Simulation summary

Compound  Space group  Functional  Remark  Result
BiRuO4  C2/c, monoclinic  r2SCAN shifted to the HSE06 gap  -  calculated E_onset − Eg 0.36 eV; E_onset (direct absorption, α = 10/μm) 1.81 eV; α_dir(589 nm) 40 per μm; maximum theoretical PV efficiency for a 0.5-micrometer-thick absorber (direct absorption only) 21.9 %
PbS  Cmcm  r2SCAN shifted to the HSE06 gap with spin–orbit coupling  -  calculated E_onset − Eg 0.07 eV; E_onset (direct absorption, α = 10/μm) 1.79 eV; α_dir(589 nm) 27 per μm; maximum theoretical PV efficiency for a 0.5-micrometer-thick absorber (direct absorption only) 30.8 %
Tl3Er2YS6  C2/m  r2SCAN+rVV10 shifted to the HSE06 gap  4f levels left out  calculated E_onset − Eg 1.32 eV; E_onset (direct absorption, α = 10/μm) 3.69 eV; α_dir(589 nm) 0.00 per μm; maximum theoretical PV efficiency for a 0.5-micrometer-thick absorber (direct absorption only) 1.3 %
Tl4La3YS8  R-3m  r2SCAN+rVV10 shifted to the HSE06 gap  -  calculated E_onset − Eg 0.80 eV; E_onset (direct absorption, α = 10/μm) 3.77 eV; α_dir(589 nm) 0.00 per μm; maximum theoretical PV efficiency for a 0.5-micrometer-thick absorber (direct absorption only) 2.7 %
HgI3  C2  r2SCAN shifted to the HSE06 gap with spin–orbit coupling  -  calculated E_onset − Eg 0.07 eV; E_onset (direct absorption, α = 10/μm) 2.48 eV; α_dir(589 nm) 0.00 per μm; maximum theoretical PV efficiency for a 0.5-micrometer-thick absorber (direct absorption only) 16.7 %
K4Na2AsP  P-6m2, hexagonal  r2SCAN+rVV10 shifted to the HSE06 gap  -  calculated E_onset − Eg 0.22 eV; E_onset (direct absorption, α = 10/μm) 2.15 eV; α_dir(589 nm) 9.1 per μm; maximum theoretical PV efficiency for a 0.5-micrometer-thick absorber (direct absorption only) 24.3 %
KGaGeSe3  Cmcm, orthorhombic  r2SCAN+rVV10 shifted to the HSE06 gap  -  calculated E_onset − Eg 0.37 eV; E_onset (direct absorption, α = 10/μm) 1.55 eV; α_dir(589 nm) 10 per μm; maximum theoretical PV efficiency for a 0.5-micrometer-thick absorber (direct absorption only) 21.5 %
RbHg2VBr8  P-1, triclinic  r2SCAN+rVV10 shifted to the HSE06 gap  -  calculated E_onset − Eg 0.07 eV; E_onset (direct absorption, α = 10/μm) 3.84 eV; α_dir(589 nm) 0.00 per μm; maximum theoretical PV efficiency for a 0.5-micrometer-thick absorber (direct absorption only) 4.3 %
AgNbBr6  R-3  r2SCAN+rVV10 shifted to the HSE06 gap  -  calculated E_onset − Eg 0.06 eV; E_onset (direct absorption, α = 10/μm) 1.97 eV; α_dir(589 nm) 18 per μm; maximum theoretical PV efficiency for a 0.5-micrometer-thick absorber (direct absorption only) 24.2 %
PaI4Cl  I4/m, tetragonal  r2SCAN+rVV10 shifted to the HSE06 gap  -  calculated E_onset − Eg 0.28 eV; E_onset (direct absorption, α = 10/μm) 2.72 eV; α_dir(589 nm) 0.00 per μm; maximum theoretical PV efficiency for a 0.5-micrometer-thick absorber (direct absorption only) 11.0 %
Ba2InSbSe5  Cmc2_1, orthorhombic  r2SCAN+rVV10 shifted to the HSE06 gap  -  calculated E_onset − Eg 0.73 eV; E_onset (direct absorption, α = 10/μm) 2.63 eV; α_dir(589 nm) 0.48 per μm; maximum theoretical PV efficiency for a 0.5-micrometer-thick absorber (direct absorption only) 12.3 %
Rb2PtTeSe  Imm2, orthorhombic  r2SCAN+rVV10 shifted to the HSE06 gap  -  calculated E_onset − Eg 0.69 eV; E_onset (direct absorption, α = 10/μm) 2.85 eV; α_dir(589 nm) 0.00 per μm; maximum theoretical PV efficiency for a 0.5-micrometer-thick absorber (direct absorption only) 7.7 %
HgIn4I2Br2  C2/m, monoclinic  r2SCAN+rVV10 shifted to the HSE06 gap  -  calculated E_onset − Eg 0.84 eV; E_onset (direct absorption, α = 10/μm) 1.54 eV; α_dir(589 nm) 32 per μm; maximum theoretical PV efficiency for a 0.5-micrometer-thick absorber (direct absorption only) 0.5 %
PaZrI6  P-31m, trigonal  r2SCAN+rVV10 shifted to the HSE06 gap  -  calculated E_onset − Eg 0.38 eV; E_onset (direct absorption, α = 10/μm) 2.13 eV; maximum theoretical PV efficiency for a 0.5-micrometer-thick absorber (direct absorption only) 22.1 %
ZrH2Po  R3m, rhombohedral  r2SCAN shifted to the HSE06 gap with spin–orbit coupling  -  calculated E_onset − Eg 0.47 eV; E_onset (direct absorption, α = 10/μm) 0.91 eV; α_dir(589 nm) 36 per μm; maximum theoretical PV efficiency for a 0.5-micrometer-thick absorber (direct absorption only) 2.1 %
FeGaSbO6  C2/c  r2SCAN+U shifted to the HSE06 gap  -  calculated E_onset − Eg 0.24 eV; E_onset (direct absorption, α = 10/μm) 1.97 eV; maximum theoretical PV efficiency for a 0.5-micrometer-thick absorber (direct absorption only) 22.2 %
In2Te2S  I4_1md, tetragonal  r2SCAN+rVV10 shifted to the HSE06 gap  -  calculated E_onset − Eg 0.06 eV; E_onset (direct absorption, α = 10/μm) 3.00 eV; α_dir(589 nm) 2.4 per μm; maximum theoretical PV efficiency for a 0.5-micrometer-thick absorber (direct absorption only) 22.7 %
Tl2NiPu3O12  C2/m, monoclinic  r2SCAN shifted to the HSE06 gap  -  calculated E_onset − Eg 0.01 eV; E_onset (direct absorption, α = 10/μm) 2.55 eV; α_dir(589 nm) 0.00 per μm; maximum theoretical PV efficiency for a 0.5-micrometer-thick absorber (direct absorption only) 18.9 %
Cs4NpF10  I4/m, tetragonal  r2SCAN shifted to the HSE06 gap  -  calculated E_onset − Eg 0.00 eV; E_onset (direct absorption, α = 10/μm) 1.78 eV; α_dir(589 nm) 0.00 per μm; maximum theoretical PV efficiency for a 0.5-micrometer-thick absorber (direct absorption only) 16.0 %
RbLiNp2Se4  Cmcm  r2SCAN+rVV10 shifted to the HSE06 gap  -  calculated E_onset − Eg 0.09 eV; E_onset (direct absorption, α = 10/μm) 1.03 eV; α_dir(589 nm) 1.5 per μm; maximum theoretical PV efficiency for a 0.5-micrometer-thick absorber (direct absorption only) 26.8 %
Pb2CeCrO6  P2_1/c, monoclinic  r2SCAN+U shifted to the HSE06 gap  -  calculated E_onset − Eg 0.42 eV; E_onset (direct absorption, α = 10/μm) 2.04 eV; α_dir(589 nm) 12 per μm; maximum theoretical PV efficiency for a 0.5-micrometer-thick absorber (direct absorption only) 24.0 %
Ra2Sr2Sb2O  I4/mmm, tetragonal  r2SCAN+rVV10 shifted to the HSE06 gap  -  calculated E_onset − Eg 0.03 eV; E_onset (direct absorption, α = 10/μm) 2.49 eV; α_dir(589 nm) 6.2 per μm; maximum theoretical PV efficiency for a 0.5-micrometer-thick absorber (direct absorption only) 31.1 %
Rb3NaIrO4  C2/c, monoclinic  r2SCAN shifted to the HSE06 gap  -  calculated E_onset − Eg 0.03 eV; E_onset (direct absorption, α = 10/μm) 3.08 eV; α_dir(589 nm) 0.00 per μm; maximum theoretical PV efficiency for a 0.5-micrometer-thick absorber (direct absorption only) 5.8 %
KScSiSe4  P2_1/m, monoclinic  r2SCAN+rVV10 shifted to the HSE06 gap  -  calculated E_onset − Eg 0.32 eV; E_onset (direct absorption, α = 10/μm) 3.38 eV; α_dir(589 nm) 0.00 per μm; maximum theoretical PV efficiency for a 0.5-micrometer-thick absorber (direct absorption only) 9.8 %
PuIBrF  R3m  r2SCAN+rVV10 shifted to the HSE06 gap  -  calculated E_onset − Eg 0.04 eV; E_onset (direct absorption, α = 10/μm) 2.88 eV; α_dir(589 nm) 0.00 per μm; maximum theoretical PV efficiency for a 0.5-micrometer-thick absorber (direct absorption only) 7.4 %
Cs2LaPuSe4  P2/m, monoclinic  r2SCAN+rVV10 shifted to the HSE06 gap  -  calculated E_onset − Eg 0.51 eV; E_onset (direct absorption, α = 10/μm) 3.61 eV; α_dir(589 nm) 0.031 per μm; maximum theoretical PV efficiency for a 0.5-micrometer-thick absorber (direct absorption only) 11.4 %
CaBi2O5  Pbca, orthorhombic  r2SCAN shifted to the HSE06 gap  -  calculated E_onset − Eg 0.59 eV; E_onset (direct absorption, α = 10/μm) 2.86 eV; α_dir(589 nm) 0.33 per μm; maximum theoretical PV efficiency for a 0.5-micrometer-thick absorber (direct absorption only) 14.5 %
La5InSe8  I-4, tetragonal  r2SCAN+rVV10 shifted to the HSE06 gap  -  calculated E_onset − Eg 0.59 eV; E_onset (direct absorption, α = 10/μm) 2.01 eV; α_dir(589 nm) 8.9 per μm; maximum theoretical PV efficiency for a 0.5-micrometer-thick absorber (direct absorption only) 17.5 %
BiInSn2Te5  Cmc21  r2SCAN+rVV10 shifted to the HSE06 gap  -  calculated E_onset − Eg 0.24 eV; E_onset (direct absorption, α = 10/μm) 1.71 eV; α_dir(589 nm) 61 per μm; maximum theoretical PV efficiency for a 0.5-micrometer-thick absorber (direct absorption only) 25.8 %
CsUOsO6  Imma  r2SCAN shifted to the HSE06 gap  -  calculated E_onset − Eg 0.27 eV; E_onset (direct absorption, α = 10/μm) 2.07 eV; maximum theoretical PV efficiency for a 0.5-micrometer-thick absorber (direct absorption only) 22.7 %
Fr2PbCl4  I4/mmm  r2SCAN shifted to the HSE06 gap with spin–orbit coupling  -  calculated E_onset − Eg 0.00 eV; E_onset (direct absorption, α = 10/μm) 3.81 eV; α_dir(589 nm) 0.00 per μm; maximum theoretical PV efficiency for a 0.5-micrometer-thick absorber (direct absorption only) 14.7 %
Li3Y2MnS6  P-1, triclinic  r2SCAN shifted to the HSE06 gap  -  calculated E_onset − Eg 0.21 eV; E_onset (direct absorption, α = 10/μm) 2.59 eV; α_dir(589 nm) 6.2 per μm; maximum theoretical PV efficiency for a 0.5-micrometer-thick absorber (direct absorption only) 25.9 %